| crystal | symmetry | functional | energy of the nonpolar reference structure relative to the polar phase [meV/atom] |
|---|---|---|---|
| LiNOSi | Pca21, orthorhombic | r2SCAN | 185 |